Calculated properties

When graphite (C) (#194) (ε_biax = -1% in the (0001) plane) is calculated with rev-vdW-DF2, the unit-cell parameter a is 2.440 Å, the unit-cell edge length c is 6.567 Å, the crystallographic density D_x is 2.355 g/cm3, the mean nearest-neighbour distance is 1.409 Å, the minimum first-shell distance around C is 1.409 Å and the longest C–neighbour distance in the first coordination sphere is 1.409 Å. As measured, unstrained C (graphite (A9), P63/mmc) has a = 2.461, c = 6.707 Å. As measured, unstrained C (graphite, P63/mmc) has a density of 2.26 g/cm³ (298 K).
We ran PBE on ordered AlP0.5As0.25Sb0.25 (#8) (in the unit cell of Ga4P2AsSb) and found that its harmonic mean of the directional hole effective masses is 0.254 mₑ.
When Ti4Co2AgIn4 (P2/m) is calculated with r2SCAN, the formation enthalpy is -0.25 eV per atom.
We ran PBE on YOI (#129) (in the unit cell of LaOI) and found that its theoretical VBM–CBM gap is 3.29 eV.
When a (11-20) slab of Ni2Cu (#164) (5.0-Å-thick slab) is calculated with PBE, the γ_surf is 2.06 J/m^2.
We ran PBEsol on spinel Y2CdS4 (#227) (ε_biax = -3% in the (001) plane) (remark: doubtful) and found that its total (electronic + ionic) dielectric constant is 14.4.
When SrZrF6 (Pmn21) is calculated with r2SCAN, the total magnetic moment per atom is 0.00 Bohr magnetons per atom.
We ran r²SCAN+rVV10 on Ac2SnTe4Se3 (Ama2) (wavelength: 633, thickness: 10) and found that its smallest eigenvalue of the plasma frequency tensor is 0.10 eV, its ω_p,mid/ω_p,max (principal values) is 0.99, its reflectivity at 633 nm is 44 %, its plasmonic quality factor −ε_1/ε_2 at 633 nm is 0.00, its L* is 66 and its a* (+ red, − green) is 7.